Y2Zr2N3 [C2/m]; r²SCAN; linear strain along a (%) per 1% increase in volume: 0.40; percentage b-axis strain at 1% volumetric strain: 0.34; percent change in lattice parameter c per 1% change in volume: 0.32
Ge2Sb2Te5 [Cm]; r2SCAN+rVV10; linear strain along a (%) per 1% increase in volume: 0.49; percentage b-axis strain at 1% volumetric strain: 0.22; percent change in lattice parameter c per 1% change in volume: 0.49
rhombohedral InF3 [R-3c]; r²SCAN; linear strain along a (%) per 1% increase in volume: 0.58; percent change in lattice parameter c per 1% change in volume: -0.16
sinhalite (AlMgBO4); r²SCAN; linear strain along a (%) per 1% increase in volume: 0.47; percentage b-axis strain at 1% volumetric strain: 0.30; percent change in lattice parameter c per 1% change in volume: 0.24
forsterite (Mg2SiO4) [Pnma]; r²SCAN; linear strain along a (%) per 1% increase in volume: 0.43; percentage b-axis strain at 1% volumetric strain: 0.34; percent change in lattice parameter c per 1% change in volume: 0.22